Simulation summary

Ca3(PO4)2 (R-3m), Li on Ca's site, site 6c at 0 0 0.2, in the growth that favours it most by r2SCAN with HSE06 band edges (remark: further charges may be stable) → energy of defect formation with the Fermi level at the gap centre -0.80 eV
CN₂Rb₂ (C2/m, monoclinic) by r2SCAN meta-GGA → maximum phonon frequency 2077 cm-1, frequency of the highest longitudinal optical (LO) mode at the Γ point 2077 cm-1, average phonon frequency 394 cm-1, ΘD from the first moment of the phonon DOS 756 K, width of the widest forbidden frequency range between phonon bands 715 cm-1, phonon zero-point energy EZP 73.3 meV atom⁻¹
Y4C3 (I-43d) by r2SCAN meta-GGA → conduction-band effective mass 0.35 m_e
Ca2AgGa6Sn (P-4m2) by r2SCAN meta-GGA → plasma frequency 4.65 eV, root mean square (RMS) electron velocity on the Fermi surface 9.03 ×10⁵ m/s, λ × ρ0 21.5 ×10⁻¹⁶ Ω m², lowest Drude plasma frequency 2.00 eV, maximum plasma frequency 5.52 eV, ρλ along the most favorable axis 15.6 ×10⁻¹⁶ Ω m²